DFT results

At the r2SCAN+rVV10 level, half-Heusler yttrium platinum bismuth shows a bulk elastic modulus of 101 GPa.